Simulation summary

## cubic NiZnP (No. 216)
r2SCAN meta-GGA results
energy above hull (E<sub>hull</sub>): 88 meV atom⁻¹
cohesion energy: 3.47 eV atom⁻¹
N(E<sub>F</sub>): 0.42 per eV per atom
bare Sommerfeld coefficient: 3.00 mJ/(mol K²)
theoretical density: 6.39 g/cm³

## hexagonal TaRh<sub>3</sub> (No. 194), (0001) slab, thickness t = 8.8 Å
PBEsol+DMFT results
Sommerfeld constant: 17.124 mJ/(mol K²)

## LaNi3Ga2 (P6/mmm)
r2SCAN meta-GGA results
energy above hull (E<sub>hull</sub>): 7 meV atom⁻¹
cohesion energy: 4.43 eV atom⁻¹
N(E<sub>F</sub>): 0.54 per eV per atom
bare Sommerfeld coefficient: 7.68 mJ/(mol K²)
theoretical density: 8.10 g/cm³

## La3Ni4As4 (Immm)
r2SCAN meta-GGA results
energy above hull (E<sub>hull</sub>): 47 meV atom⁻¹
cohesion energy: 4.85 eV atom⁻¹
N(E<sub>F</sub>): 0.44 per eV per atom
bare Sommerfeld coefficient: 11.4 mJ/(mol K²)
theoretical density: 7.57 g/cm³